Simulation summary

We ran r2SCAN+U on Fe7Si2O12 (C2/c, monoclinic) and found that its net magnetization is 0.95 μ_B/atom.
We ran r2SCAN+rVV10 on Na3USn2Te6 (C2/m, monoclinic) and found that its net magnetization is 0.00 μ_B/atom.
When BiAl2O5 (Pmc2_1, orthorhombic) is calculated with r2SCAN+rVV10, the net magnetization is 0.00 μ_B/atom.
We ran r2SCAN on MgFeRh14 (P4/mmm, tetragonal) and found that its net magnetization is 0.00 μ_B/atom.
When HfV2Fe9 (R-3m, rhombohedral) is calculated with r2SCAN, the net magnetization is 1.34 μ_B/atom.
We ran r2SCAN on Ir2CrSi (I4/mmm) and found that its net magnetization is 0.00 μ_B/atom.
When MnPtO4 (P-1, triclinic) is calculated with vdW-DF-cx, the net magnetization is 0.00 μ_B/atom.
We ran r2SCAN on PtBe (P2_13, cubic) and found that its net magnetization is 0.00 μ_B/atom.
We ran r2SCAN+rVV10 on Hg5Re2O10 (P2_1/c, monoclinic) and found that its net magnetization is 0.00 μ_B/atom.
When KCu2F5 (C2/c) is calculated with r2SCAN, the net magnetization is 0.00 μ_B/atom.
We ran PBEsol on VFeF6 (R-3) (+1% biaxial strain in the (0001) plane) and found that its net magnetization is 0.38 μ_B/atom.
We ran r2SCAN+U on MnGaRhO6 (P4_2nm, tetragonal) and found that its net magnetization is 0.11 μ_B/atom.
When SrYMnSe4 (P21/m) is calculated with r2SCAN+rVV10, the net magnetization is 0.00 μ_B/atom.
When Ag2CdSnTe4 (I-4) is calculated with r2SCAN, the net magnetization is 0.00 μ_B/atom.
We ran vdW-DF-C09 on Pt2PdMn3 (P3m1, trigonal) (alternating spin-up and spin-down (11-20) planes) and found that its net magnetization is 0.00 μ_B/atom.
We ran r2SCAN+U on BaNiTiO4 (P-1) and found that its net magnetization is 0.00 μ_B/atom.
We ran WC on Mn2Ni3Ag (P4/mmm, tetragonal) and found that its net magnetization is 1.42 μ_B/atom.
When CaLa2Sc2In5 (P4/mbm, tetragonal) is calculated with r2SCAN, the net magnetization is 0.12 μ_B/atom.
When CoRh6Pt (P4/mmm, tetragonal) is calculated with r2SCAN, the net magnetization is 0.00 μ_B/atom.
When Hf4NiIr (I422, tetragonal) is calculated with r2SCAN, the net magnetization is 0.08 μ_B/atom.
When PdGe11O24 (C2, monoclinic) is calculated with r2SCANh, the net magnetization is 0.00 μ_B/atom.
When Ti3WO8 (Pm, monoclinic) is calculated with r2SCAN+U, the net magnetization is 0.00 μ_B/atom.
When fluorite calcium fluoride is calculated with PBE0, the net magnetization is 0.00 μ_B/atom.
We ran r2SCAN+U on Sr4NiRu3O12 (Im-3m) and found that its net magnetization is 0.00 μ_B/atom.